First-principles data

ScPt4Al3 (R-3m), neutral Pt-on-Sc antisite, 32-atom cell
functional: optB88-vdW
density of states within about 0.4 eV of the Fermi energy: 0.320 states/eV per atom

Ge₃O₈Zn₂ (C2/m)
functional: r²SCAN shifted to the HSE06 gap
threshold energy for direct absorption of 1 per micrometer: 4.93 eV
theoretical absorption edge offset above E_g: 0.74 eV
threshold energy for direct absorption of 10 per micrometer: 5.71 eV
α at 589 nm (direct transitions only): 0.00 per μm
ideal PCE at 0.5 μm absorber thickness (direct transitions only): 0.0 %

F₈MgY₂ (C2/m), conduction electrons
functional: HSE06 + SOC
thermopower at 600 K for a doping level of 1e+18 cm⁻³: -520 μV/K
thermopower at 600 K for a doping level of 1e+19 cm⁻³: -324 μV/K
thermopower at 600 K for a doping level of 1e+20 cm⁻³: -142 μV/K
thermopower at 600 K for a doping level of 1e+21 cm⁻³: -68 μV/K

La₃Pd₄Si₂ (C2/m)
functional: r2SCAN
occupation n_5d per La atom: 2.0
mean energy of the filled lanthanum 5d states measured from the Fermi level: -2.30 eV
occupation n_4f per La atom: 0.2
mean energy of the filled lanthanum 4f states measured from the Fermi level: -2.02 eV
occupation n_4d per Pd atom: 9.2
mean energy of the filled palladium 4d states measured from the Fermi level: -3.49 eV

BaRh2Al9 (P6/mmm)
functional: r2SCAN
Rh–Al nearest-neighbor distance: 2.33 Å
Ba–Al nearest-neighbor distance: 3.61 Å

Ba2Pd6GaAs (R-3m)
functional: r2SCAN
occupation n_4p per Ga atom: 2.3
mean energy of the filled gallium 4p states measured from the Fermi level: -2.51 eV
occupation n_4s per As atom: 1.5
mean energy of the filled arsenic 4s states measured from the Fermi level: -11.87 eV
occupation n_4p per As atom: 3.9
mean energy of the filled arsenic 4p states measured from the Fermi level: -3.63 eV

strontium orthotellurate (R3̄)
functional: r2SCAN
hull distance: 37 meV per atom
cohesive energy E_c: 4.99 eV/atom
density: 4.98 g/cm^3
heat of formation with spin-orbit effects included: -2.514 eV/atom

F₂OSn₂ (C2/m)
functional: HSE06
high-frequency dielectric constant: 4.36
n: 2.09
linear birefringence: 0.178
electronic zero-frequency reflectivity R(0): 0.124
electronic polarizability: 11.4 Å³ per formula unit

Al₅N₆Sc (P4̄m2), biaxially strained by -0.8% in the (110) plane
functional: r2SCAN
E_strained − E_unstrained: 1.265 meV per atom
mean in-plane stress σ_∥ (positive = tensile): -2.161 GPa

Al₂Ni (Fm3̄m)
functional: LDA
cell volume per atom: 15 Å³/atom

Lu0.7Sc1.3Si2O7 (C2/m), random alloy
functional: HSE06
theoretical E_g^SOC: 6.41 eV
theoretical E_g^dir: 6.68 eV
theoretical band gap bowing parameter: 1.29 eV
optical bowing coefficient including spin–orbit interaction: 1.42 eV

B₆₆Ba₁₃ (P4/mmm)
functional: r²SCAN+rVV10
Wulff-shape surface energy Σγ_hkl A_hkl/ΣA_hkl: 0.83 J/m^2
fraction of the Wulff shape covered by the predominant {hkl} family: 75 %
flatness of the equilibrium crystal shape: 5.56
crystal elongation from the Wulff construction: 1
sphericity of the Wulff shape: 0.58
formation energy at a particle size of 5 nm: -0.357 eV/atom

F₂Gd₂O₄TeY₂ (I4/mmm)
functional: HSE06
theoretical E_g^dir: 2.44 eV

TaMoSiC3 (P3m1)
functional: TM
formation energy: 0.2 eV/atom

SiTiZr, thin (001)-oriented layer, ≈7-Å-thick layer with the outermost Zr substituted by Hf, indices in the ordered crystal's lattice basis
functional: PBEsol+DMFT
highest long-lived on-site d-electron moment in the paramagnetic (PM) phase: 0.245 μ_B
maximum equal-time d-shell moment: 1.640 μ_B
m*/m_band: 1.144

La₂NiO₆Zn (C2/m)
functional: r²SCAN+U
remark: elastically unstable
C46: -38.0 GPa